| Formula | Symmetry | Case | Functional | Remark | Luminescence band width at 300 K for capture of a hole by the defect with charge +1 [eV] |
|---|---|---|---|---|---|
| β-Ga2O3 | C2/m | Bi on Ga's site, site 4i at 0.34 0 0.19 | DD-RSH-CAM | further charges may be stable | 0.74 |